La2InGe2 (P4/mbm) / r2SCAN meta-GGA / unscreened plasma energy of free electrons 3.13 eV / least unscreened plasma energy over polarisations 2.68 eV / lowest plasmon 13.58 eV / sunlight absorbed by an opaque piece 45 % / daylight through a 10 nm film 21 % / width of hyperbolic range 0.00 eV